compound & space group & functional & E(VB) − E(VB−1) [eV] \\
\hline
Cd1 Cs2 F5 K1 & No. 71 & DFT-r2SCAN & 0.10 \\
Nb1 O4 Y1 & No. 12 & DFT-r2SCAN & 0.00 \\
CoAu3(NH3)6(CN)6·2H2O & No. 2 & r2SCAN+rVV10 & 0.78 \\
Ba1 Nb4 O11 & No. 182 & DFT-r2SCAN & 0.00 \\
Rb3GaO3 & C2/m & DFT-r2SCAN & 0.04 \\
C14H8S4 & No. 2 & r2SCAN+rVV10 & 0.03 \\
Ba3 H6 In2 O18 P6 & No. 148 & DFT-r2SCAN & 0.02 \\
Cu1 La2 S5 Sc1 & No. 62 & DFT-r2SCAN & 0.00 \\
Ge1 Li1 Pd1 Y1 & No. 216 & DFT-r2SCAN & 0.28 \\
anti-Ruddlesden-Popper Sr4P2O & - & r2SCAN+rVV10 & 0.00 \\
(C4H4N2)(C4H4O4) & P-1 & r2SCAN+rVV10 & 0.00 \\
C17H14CuN3S & No. 2 & r2SCAN+rVV10 & 0.17 \\
Al2 Ca3 O8 Ti1 & No. 4 & DFT-r2SCAN & 0.03 \\
Al1 Bi1 Ga2 O6 & No. 15 & DFT-r2SCAN & 0.40 \\
Ac1 O6 U1 Y1 & No. 163 & DFT-r2SCAN & 0.15 \\
C4H6O7Sr & No. 4 & r2SCAN+rVV10 & 0.03 \\
C4H7BrINS2 & No. 9 & r2SCAN+rVV10 & 0.00 \\
Sc(OH)Br2·5H2O & No. 2 & r2SCAN+rVV10 & 0.20 \\
CaCl2-type CaBr2 & No. 58 & r2SCAN+rVV10 & 0.00 \\
Er1 Na3 Nd2 Te6 & No. 12 & r2SCAN+rVV10 & 0.00 \\
As1 Rb3 Se16 & No. 203 & r2SCAN+rVV10 & 0.00 \\
glaserite-type Rb3Lu(PO4)2 & - & DFT-r2SCAN & 0.00 \\
Bi2 F8 Zn1 & No. 12 & DFT-r2SCAN & 0.17 \\
C6H6N6O3 & No. 11 & r2SCAN+rVV10 & 0.37 \\